DFT results

With TPSS, we obtain for Li2Sn2Se3 [C2/m] a unit cell volume of 344.1 Å³ and a number of atoms in the cell of 14.